Formula  Symmetry  Case  Theory  Remark  Result
MoAl$_5$  P6$_3$22, #182  holes  r²SCAN + SOC  The undoped crystal's own electrons and holes change the coefficient by 10 μV/K or more up to 10²¹ per cm³ at 300 K, up to 10²¹ at 600 K and up to 10²¹ at 900 K, and the second set's often at heavier doping and lower temperature too. Those values, of which some even have their sign reversed, hang on the overlap, and on giving electrons and holes the same relaxation time. HSE06 gives these bands no gap  Seebeck coefficient (1e+18 cm⁻³ doping, 300 K) 0 uV/K; Seebeck coefficient (1e+19 cm⁻³ doping, 300 K) 0 uV/K; Seebeck coefficient (1e+20 cm⁻³ doping, 300 K) 0 uV/K; Seebeck coefficient (1e+21 cm⁻³ doping, 300 K) -1 uV/K
AgVTeO6  P-31c  electrons  r²SCAN + SOC  The undoped crystal's own electrons and holes change the coefficient by 10 μV/K or more up to 10¹⁹ per cm³ at 300 K, up to 10²⁰ at 600 K and up to 10²⁰ at 900 K, and the second set's often at heavier doping and lower temperature too. Those values hang on the gap, and on giving electrons and holes the same relaxation time. r2SCAN usually makes a gap too narrow. HSE06 gives these bands a gap of 1.08 eV  Seebeck coefficient (1e+18 cm⁻³ doping, 300 K) -101 uV/K; Seebeck coefficient (1e+19 cm⁻³ doping, 300 K) -259 uV/K; Seebeck coefficient (1e+20 cm⁻³ doping, 300 K) -159 uV/K; Seebeck coefficient (1e+21 cm⁻³ doping, 300 K) -38 uV/K
ScGaO$_3$  P6$_3$/mmc, #194  holes  r²SCAN + SOC  -  Seebeck coefficient (1e+18 cm⁻³ doping, 300 K) 581 uV/K; Seebeck coefficient (1e+19 cm⁻³ doping, 300 K) 384 uV/K; Seebeck coefficient (1e+20 cm⁻³ doping, 300 K) 200 uV/K; Seebeck coefficient (1e+21 cm⁻³ doping, 300 K) 74 uV/K
Li$_2$CN$_2$ (lithium cyanamide)  I4/mmm, #139  holes  r²SCAN + SOC  -  Seebeck coefficient (1e+18 cm⁻³ doping, 300 K) 624 uV/K; Seebeck coefficient (1e+19 cm⁻³ doping, 300 K) 427 uV/K; Seebeck coefficient (1e+20 cm⁻³ doping, 300 K) 235 uV/K; Seebeck coefficient (1e+21 cm⁻³ doping, 300 K) 81 uV/K
Th$_2$B$_2$C$_3$  Pnnm, #58  holes  HSE06 + SOC  -  Seebeck coefficient (1e+18 cm⁻³ doping, 300 K) -13 uV/K; Seebeck coefficient (1e+19 cm⁻³ doping, 300 K) -13 uV/K; Seebeck coefficient (1e+20 cm⁻³ doping, 300 K) -13 uV/K; Seebeck coefficient (1e+21 cm⁻³ doping, 300 K) -9 uV/K
RbAg3S2  C2/m  electrons  HSE06 + SOC  -  Seebeck coefficient (1e+18 cm⁻³ doping, 300 K) -326 uV/K; Seebeck coefficient (1e+19 cm⁻³ doping, 300 K) -147 uV/K; Seebeck coefficient (1e+20 cm⁻³ doping, 300 K) -43 uV/K
Hg$_2$Cr$_2$O$_8$·H$_2$O  C2/c, #15  holes  r²SCAN + SOC  The holes are so heavy that they may hop rather than move in bands, which the calculation assumes  Seebeck coefficient (1e+18 cm⁻³ doping, 300 K) 720 uV/K; Seebeck coefficient (1e+19 cm⁻³ doping, 300 K) 521 uV/K; Seebeck coefficient (1e+20 cm⁻³ doping, 300 K) 323 uV/K; Seebeck coefficient (1e+21 cm⁻³ doping, 300 K) 131 uV/K
La$_3$Ta$_2$N$_5$Se$_2$  I4/mmm, #139  electron carriers  HSE06 + SOC  -  Seebeck coefficient (1e+18 cm⁻³ doping, 300 K) -392 uV/K; Seebeck coefficient (1e+19 cm⁻³ doping, 300 K) -195 uV/K; Seebeck coefficient (1e+20 cm⁻³ doping, 300 K) -34 uV/K
monoclinic As2Se3  P21/c  holes  HSE06 + SOC  -  Seebeck coefficient (1e+18 cm⁻³ doping, 300 K) 563 uV/K; Seebeck coefficient (1e+19 cm⁻³ doping, 300 K) 365 uV/K; Seebeck coefficient (1e+20 cm⁻³ doping, 300 K) 174 uV/K; Seebeck coefficient (1e+21 cm⁻³ doping, 300 K) 42 uV/K
CaAg$_2$V$_4$O$_{12}$  P4/nbm, #125  holes  r²SCAN + SOC  The holes are so heavy that they may hop rather than move in bands, which the calculation assumes  Seebeck coefficient (1e+18 cm⁻³ doping, 300 K) 670 uV/K; Seebeck coefficient (1e+19 cm⁻³ doping, 300 K) 472 uV/K; Seebeck coefficient (1e+20 cm⁻³ doping, 300 K) 281 uV/K; Seebeck coefficient (1e+21 cm⁻³ doping, 300 K) 123 uV/K
CsTh$_2$(PO$_4$)$_3$  C2/c, #15  electron carriers  HSE06 + SOC  The electrons are so heavy that they may hop rather than move in bands, which the calculation assumes  Seebeck coefficient (1e+18 cm⁻³ doping, 300 K) -797 uV/K; Seebeck coefficient (1e+19 cm⁻³ doping, 300 K) -598 uV/K; Seebeck coefficient (1e+20 cm⁻³ doping, 300 K) -400 uV/K; Seebeck coefficient (1e+21 cm⁻³ doping, 300 K) -200 uV/K
Ag$_3$BiCd$_2$O$_6$  C2/m, #12  electron carriers  HSE06 + SOC  -  Seebeck coefficient (1e+18 cm⁻³ doping, 300 K) -347 uV/K; Seebeck coefficient (1e+19 cm⁻³ doping, 300 K) -161 uV/K; Seebeck coefficient (1e+20 cm⁻³ doping, 300 K) -48 uV/K
Bi$_6$SeO$_{12}$  R-3, #148  electron carriers  HSE06 + SOC  -  Seebeck coefficient (1e+18 cm⁻³ doping, 300 K) -599 uV/K; Seebeck coefficient (1e+19 cm⁻³ doping, 300 K) -400 uV/K; Seebeck coefficient (1e+20 cm⁻³ doping, 300 K) -202 uV/K; Seebeck coefficient (1e+21 cm⁻³ doping, 300 K) -41 uV/K
Cs$_3$CdBr$_5$  I4/mcm, #140  holes  HSE06 + SOC  The holes are so heavy that they may hop rather than move in bands, which the calculation assumes  Seebeck coefficient (1e+18 cm⁻³ doping, 300 K) 731 uV/K; Seebeck coefficient (1e+19 cm⁻³ doping, 300 K) 532 uV/K; Seebeck coefficient (1e+20 cm⁻³ doping, 300 K) 336 uV/K; Seebeck coefficient (1e+21 cm⁻³ doping, 300 K) 139 uV/K
Cu2HgSnSeS3  Cm, #8  electron transport  r²SCAN + SOC  The undoped crystal's own electrons and holes change the coefficient by 10 μV/K or more up to 10¹⁸ per cm³ at 300 K, up to 10¹⁹ at 600 K and up to 10¹⁹ at 900 K, and the second set's often at heavier doping and lower temperature too. Those values hang on the gap, and on giving electrons and holes the same relaxation time. r2SCAN usually makes a gap too narrow. HSE06 gives these bands a gap of 0.62 eV  Seebeck coefficient (1e+18 cm⁻³ doping, 300 K) -85 uV/K; Seebeck coefficient (1e+19 cm⁻³ doping, 300 K) -64 uV/K; Seebeck coefficient (1e+20 cm⁻³ doping, 300 K) -35 uV/K
SrCa$_3$O$_4$  Pm-3m, #221  holes  HSE06 + SOC  -  Seebeck coefficient (1e+18 cm⁻³ doping, 300 K) 652 uV/K; Seebeck coefficient (1e+19 cm⁻³ doping, 300 K) 455 uV/K; Seebeck coefficient (1e+20 cm⁻³ doping, 300 K) 268 uV/K; Seebeck coefficient (1e+21 cm⁻³ doping, 300 K) 132 uV/K
Rb2Te5  C2/m  holes  HSE06 + SOC  -  Seebeck coefficient (1e+18 cm⁻³ doping, 300 K) 380 uV/K; Seebeck coefficient (1e+19 cm⁻³ doping, 300 K) 192 uV/K; Seebeck coefficient (1e+20 cm⁻³ doping, 300 K) 66 uV/K; Seebeck coefficient (1e+21 cm⁻³ doping, 300 K) 54 uV/K
BaZnSi  P6$_3$/mmc, #194  holes  HSE06 + SOC  -  Seebeck coefficient (1e+18 cm⁻³ doping, 300 K) 1 uV/K; Seebeck coefficient (1e+19 cm⁻³ doping, 300 K) 1 uV/K; Seebeck coefficient (1e+20 cm⁻³ doping, 300 K) 1 uV/K
CaGeO3  C2/c  holes  r²SCAN + SOC  -  Seebeck coefficient (1e+18 cm⁻³ doping, 300 K) 675 uV/K; Seebeck coefficient (1e+19 cm⁻³ doping, 300 K) 478 uV/K; Seebeck coefficient (1e+20 cm⁻³ doping, 300 K) 285 uV/K; Seebeck coefficient (1e+21 cm⁻³ doping, 300 K) 124 uV/K
SrLa$_4$ON$_4$  I4/m, #87  holes  r²SCAN + SOC  The undoped crystal's own electrons and holes change the coefficient by 10 μV/K or more up to 10¹⁸ per cm³ at 600 K and up to 10¹⁹ at 900 K, and the second set's often at heavier doping and lower temperature too. Those values, of which some even have their sign reversed, hang on the gap, and on giving electrons and holes the same relaxation time. r2SCAN usually makes a gap too narrow. HSE06 gives these bands a gap of 1.31 eV  Seebeck coefficient (1e+18 cm⁻³ doping, 300 K) 658 uV/K; Seebeck coefficient (1e+19 cm⁻³ doping, 300 K) 460 uV/K; Seebeck coefficient (1e+20 cm⁻³ doping, 300 K) 262 uV/K; Seebeck coefficient (1e+21 cm⁻³ doping, 300 K) 73 uV/K
HgZnTe$_2$  P-4m2, #115  holes  HSE06 + SOC  -  Seebeck coefficient (1e+18 cm⁻³ doping, 300 K) 339 uV/K; Seebeck coefficient (1e+19 cm⁻³ doping, 300 K) 187 uV/K; Seebeck coefficient (1e+20 cm⁻³ doping, 300 K) 94 uV/K; Seebeck coefficient (1e+21 cm⁻³ doping, 300 K) 25 uV/K
RbC8  Fddd  electrons  r²SCAN + SOC  The undoped crystal's own electrons and holes change the coefficient by 10 μV/K or more up to 10²⁰ per cm³ at 300 K, up to 10²⁰ at 600 K and up to 10²¹ at 900 K, and the second set's often at heavier doping and lower temperature too. Those values hang on the overlap, and on giving electrons and holes the same relaxation time. r2SCAN can close a real gap. HSE06 gives these bands no gap  Seebeck coefficient (1e+20 cm⁻³ doping, 300 K) -7 uV/K; Seebeck coefficient (1e+21 cm⁻³ doping, 300 K) -6 uV/K
Ca$_3$Ga$_2$N$_4$  C2/c, #15  electron carriers  HSE06 + SOC  -  Seebeck coefficient (1e+18 cm⁻³ doping, 300 K) -327 uV/K; Seebeck coefficient (1e+19 cm⁻³ doping, 300 K) -146 uV/K; Seebeck coefficient (1e+20 cm⁻³ doping, 300 K) -46 uV/K
TmIr$_3$B$_2$  P6/mmm, #191  electron carriers  r²SCAN + SOC  The undoped crystal's own electrons and holes change the coefficient by 10 μV/K or more up to 10²¹ per cm³ at 300 K, up to 10²¹ at 600 K and up to 10²¹ at 900 K, and the second set's often at heavier doping and lower temperature too. Those values hang on the overlap, and on giving electrons and holes the same relaxation time. r2SCAN can close a real gap. In the DFT code and without spin-orbit coupling, HSE06 gives these bands no gap  Seebeck coefficient (1e+18 cm⁻³ doping, 300 K) -11 uV/K; Seebeck coefficient (1e+19 cm⁻³ doping, 300 K) -11 uV/K; Seebeck coefficient (1e+20 cm⁻³ doping, 300 K) -11 uV/K; Seebeck coefficient (1e+21 cm⁻³ doping, 300 K) -13 uV/K